DFT results

Mn<sub>2</sub>CrVSe<sub>6</sub> (space group No. 146) | r2SCAN | upper limit of the phonon spectrum 244 1/cm | phonon band centre 156 1/cm | Debye characteristic temperature from the first moment of the phonon spectrum 300 K | largest gap in the phonon spectrum 0 1/cm | zero-point vibrational energy (ZPVE) 29.1 meV atom⁻¹ | constant-volume specific heat capacity at 298 K 0.345 J/(g K)